Simulation summary

When IrNiCuAl3 (P4mm) is calculated with r2SCAN, the volume of the unit cell (6 atoms) is 76.13 Å³.
When InGa₂P₃ (P3m1, #156) is calculated with PET-MAD-S 1.6+D3(BJ) (machine-learned potential), the volume of the unit cell is 130.3 Å³ and the number of atoms in the cell is 6.
We ran HSE06 on Li₄SO₃H₄ (Pm, #6) and found that its unit cell volume (Z = 1) is 114.7 Å³.
When Hf₅Ti₃Ru₂ (P1, #1) is calculated with r2SCAN, the unit cell volume is 185.1 Å³, the number of formula units Z is 1 and the volume per atom is 18.51 Å³.
We ran PBE on NiMnCr2O6 (R3) and found that its unit cell volume (hexagonal axes) is 290.4 Å³ and its number of formula units Z is 3.
When IrNiSi₄ (R-3m, #166) is calculated with PBEsol, the unit cell volume (hexagonal axes) is 255.4 Å³ and the number of formula units Z is 3.
When Pd₃BH (R-3c, #167) is calculated with r2SCAN, the volume of the conventional unit cell (hexagonal axes) is 340.8 Å³ and the number of formula units Z is 6.
We ran r²SCAN+rVV10 on RbMo₃Se₃ (P6₃/m, #176) and found that its unit cell volume (Z = 2) is 332.8 Å³ and its volume per atom is 23.77 Å³.
We ran MACE-MPA-0 (machine-learned potential) on FeRh₂In (Fm-3m, #225) and found that its unit cell volume is 246.1 Å³ and its number of formula units Z is 4.
When Ti₅In₄Ga (P4/mmm, #123) is calculated with PBEsol, the conventional cell volume is 177.5 Å³ and the number of formula units Z is 1.
When Ac2Ni2HfSb2F4 (P-3m1) is calculated with HSE06, the unit cell volume (Z = 1) is 198.9 Å³ and the volume per atom is 18.08 Å³.
We ran PBE+D3(BJ) on InGaSe₂ (R3m, #160) and found that its unit cell volume (hexagonal axes) is 319.6 Å³ and its number of atoms in the cell is 12.